Calculated properties

formula  space group  method  excess of the least direct gap over the band gap by DD-r2SCANH [eV]
Zn$_4$KSb$_3$O$_{12}$  R3, rhombohedral  DD-r2SCANH with spin-orbit coupling  0.18
Zr7TiMo4O16(PO4)8  P1  DD-r2SCANH with spin-orbit coupling  0.02
Li3VO4  Pmn21  DD-r2SCANH  0.07
TlSe-type thallium indium ditelluride  -  DD-r2SCANH with spin-orbit coupling  0.00